Within MACE-MPA-0 (machine-learned potential), AlB<sub>3</sub>P<sub>4</sub> (No. 215) is found to have a volume of the conventional unit cell (Z = 1) of 106.8 Å³.
Nd<sub>3</sub>AlGe<sub>3</sub> (No. 44) was studied in DFT-r2SCAN, where its volume of the conventional unit cell (14 atoms) equals 338.7 Å³.
Within rev-vdW-DF2, GeO (germanium(II) oxide) (No. 186) is found to have a volume of the conventional unit cell of 129.9 Å³ and a number of formula units Z of 4.
RbKHgSb (F-43m) was studied in DFT-r2SCAN, where its volume of the conventional unit cell (Z = 4) equals 544.7 Å³.
VCoB<sub>8</sub> (No. 43) was studied in DFT-r2SCAN, where its volume of the conventional unit cell equals 596.8 Å³ and its number of formula units Z equals 8.
TiNb<sub>5</sub>NiPt (No. 25) was studied in SevenNet-0 (machine-learned potential), where its volume of the conventional unit cell equals 136.4 Å³, its number of formula units Z equals 1 and its volume per atom equals 17.05 Å³.
Within PET-OMat-S (machine-learned potential), HfTi<sub>3</sub>CN<sub>3</sub> (No. 38) is found to have a volume of the conventional unit cell (16 atoms) of 165.5 Å³ and a volume per atom of 10.34 Å³.
PtGa<sub>2</sub>V<sub>2</sub>Te<sub>7</sub> (No. 194) was studied in r2SCAN+D4, where its volume of the conventional unit cell equals 662.2 Å³ and its number of atoms in the cell equals 24.
Within r2SCAN+U, BaCrF<sub>5</sub> (No. 19) is found to have a volume of the conventional unit cell (28 atoms) of 390.9 Å³.
Within DFT-PBEsol, MgGeP<sub>2</sub> (magnesium germanium phosphide) (No. 156) is found to have a volume of the conventional unit cell (4 atoms) of 89.44 Å³.
NbC (F-43m) was studied in PET-MAD-S 1.6 (machine-learned potential), where its volume of the conventional unit cell equals 113.0 Å³ and its number of formula units Z equals 4.
CaEuCd<sub>2</sub>Pb<sub>2</sub> (No. 156) was studied in DFT-r2SCAN, where its volume of the conventional unit cell equals 170.7 Å³ and its number of atoms in the cell equals 6.
Ba<sub>3</sub>Sr<sub>2</sub>Sc<sub>4</sub>NbO<sub>13</sub> (No. 123) was studied in DFT-r2SCAN, where its volume of the conventional unit cell (Z = 2) equals 669.8 Å³.
Within PET-MAD-S 1.6 (machine-learned potential), Sc<sub>2</sub>InAl<sub>3</sub>N<sub>6</sub> (No. 38) is found to have a volume of the conventional unit cell (Z = 2) of 242.7 Å³.
Hf2CuCo3 (P63/mmc) was studied in DFT-PBEsol, where its volume of the conventional unit cell (12 atoms) equals 158.4 Å³.
Within DFT-HSE06, Ti<sub>2</sub>AlCu (No. 123) is found to have a volume of the conventional unit cell of 60.53 Å³ and a number of atoms in the cell of 4.